Simulation summary

RhPtGe (Pnma) by r²SCAN => volume of the conventional unit cell (12 atoms) 190.4 Å³